Computed values

Crystal & Space group & System & Method & Remark & Result \\
\hline
orthorhombic Ba2ZnSb2 & Ibam, orthorhombic & p-type conduction & r2SCAN + spin-orbit coupling & The undoped crystal's own electrons and holes change the coefficient by 10 μV/K or more up to 10¹⁹ per cm³ at 600 K and up to 10¹⁹ at 900 K, and the second set's often at heavier doping and lower temperature too. Those values hang on the gap, and on giving electrons and holes the same relaxation time. r2SCAN usually makes a gap too narrow. HSE06 gives these bands a gap of 0.58 eV & peak thermoelectric power factor per relaxation time at room temperature 6.0 ×10¹⁰ W/(m K² s); peak thermoelectric power factor per relaxation time at 600 K 19 ×10¹⁰ W/(m K² s); peak thermoelectric power factor per relaxation time at 900 K 34 ×10¹⁰ W/(m K² s) \\
rhombohedral Sr3(AsO4)2 & R-3m, rhombohedral & p-type conduction & HSE06 + spin-orbit coupling & - & peak thermoelectric power factor per relaxation time at room temperature 17 ×10¹⁰ W/(m K² s); peak thermoelectric power factor per relaxation time at 600 K 28 ×10¹⁰ W/(m K² s); peak thermoelectric power factor per relaxation time at 900 K 31 ×10¹⁰ W/(m K² s) \\
monoclinic PrP5 & P21/m, monoclinic & p-type conduction & HSE06 & - & maximum power factor per unit relaxation time (PF/τ) for Seebeck magnitudes ≥ 100 μV/K at room temperature 4.6 ×10¹⁰ W/(m K² s) \\
monoclinic BS2F3 & C2/c, monoclinic & free carriers (electrons) & r2SCAN + spin-orbit coupling & - & peak thermoelectric power factor per relaxation time at room temperature 14 ×10¹⁰ W/(m K² s); peak thermoelectric power factor per relaxation time at 600 K 27 ×10¹⁰ W/(m K² s); peak thermoelectric power factor per relaxation time at 900 K 32 ×10¹⁰ W/(m K² s) \\
monoclinic ordered Bi2Se0.5S2.5 & C2/m, monoclinic & p-type conduction & r2SCAN + spin-orbit coupling & The undoped crystal's own electrons and holes change the coefficient by 10 μV/K or more up to 10¹⁸ per cm³ at 300 K, up to 10²⁰ at 600 K and up to 10²⁰ at 900 K, and the second set's often at heavier doping and lower temperature too. Those values, of which some even have their sign reversed, hang on the gap, and on giving electrons and holes the same relaxation time. r2SCAN usually makes a gap too narrow. HSE06 gives these bands a gap of 0.44 eV & peak thermoelectric power factor per relaxation time at room temperature 18 ×10¹⁰ W/(m K² s); peak thermoelectric power factor per relaxation time at 600 K 40 ×10¹⁰ W/(m K² s); peak thermoelectric power factor per relaxation time at 900 K 47 ×10¹⁰ W/(m K² s) \\
CaTiN2 & Pmmn & holes & HSE06 + spin-orbit coupling & - & peak thermoelectric power factor per relaxation time at room temperature 8.4 ×10¹⁰ W/(m K² s); peak thermoelectric power factor per relaxation time at 600 K 29 ×10¹⁰ W/(m K² s); peak thermoelectric power factor per relaxation time at 900 K 61 ×10¹⁰ W/(m K² s) \\
orthorhombic BaLa2Ti3O10 & Cmcm, orthorhombic & free carriers (electrons) & r2SCAN + spin-orbit coupling & - & maximum power factor per unit relaxation time (PF/τ) for Seebeck magnitudes ≥ 100 μV/K at 600 K 7.9 ×10¹⁰ W/(m K² s); maximum power factor per unit relaxation time (PF/τ) for Seebeck magnitudes ≥ 100 μV/K at 900 K 12 ×10¹⁰ W/(m K² s) \\
monoclinic LaBi5O9 & Cm, monoclinic & free carriers (electrons) & r2SCAN + spin-orbit coupling & - & peak thermoelectric power factor per relaxation time at room temperature 6.7 ×10¹⁰ W/(m K² s); peak thermoelectric power factor per relaxation time at 600 K 14 ×10¹⁰ W/(m K² s); peak thermoelectric power factor per relaxation time at 900 K 23 ×10¹⁰ W/(m K² s) \\